When the amorphous HfSiO4/GaW interface is calculated with r²SCAN with HSE06 band edges (remark: a learned potential made the glass; doubtful), the φBp is 4.53 eV.
We ran r²SCAN with HSE06 band edges on the amorphous SiO2/Sn3W interface (remark: a learned potential made the glass; doubtful) and found that its φBp is 5.001 eV.
We ran r²SCAN with HSE06 band edges on the amorphous ZrO2/crystalline W3AlN4 interface, interfacial oxygen 2 nm⁻² (remark: a learned potential made the glass; doubtful) and found that its φBp is 4.20 eV.
We ran r²SCAN with hybrid band edges on the amorphous Al0.9Zr0.1O1.13N0.28/GaN interface (remark: a learned potential made the glass) and found that its valence-band offset ΔEv (barrier for holes) is 0.651 eV.
We ran r²SCAN with hybrid band edges on amorphous Sc0.5Si0.5O1.07N0.46 on 4H-SiC (remark: a learned potential made the glass) and found that its valence-band offset ΔEv (barrier for holes) is 1.121 eV.
When the amorphous HfSiO4/crystalline MoN interface, interfacial oxygen 2 nm⁻² is calculated with r²SCAN with HSE06 band edges (remark: a learned potential made the glass; doubtful), the φBp is 4.006 eV.
When Nb3Ir on an InGaP2(110) substrate is calculated with r²SCAN with HSE06 band edges (remark: this method failed its lab check), the φBp is 1.26 eV.
We ran r²SCAN with HSE06 band edges on the amorphous HfO2/crystalline Ni3Tc interface, interfacial oxygen 4.5 nm⁻² (remark: a learned potential made the glass; doubtful) and found that its φBp is 2.946 eV.
When the amorphous SiO2/Ir3Cd interface is calculated with r²SCAN with HSE06 band edges (remark: a learned potential made the glass; doubtful), the φBp is 5.21 eV.